Computed values

crystal  symmetry  theory  result
Hf₂Al  I4/mcm, tetragonal  DFT (r2SCAN)  unit cell volume (Z = 4) 242.8 Å³; volume per atom 20.24 Å³
rhombohedral Sb₂Te₃  -  r2SCAN+D3(BJ)  unit cell volume (hexagonal axes, 15 atoms) 490.6 Å³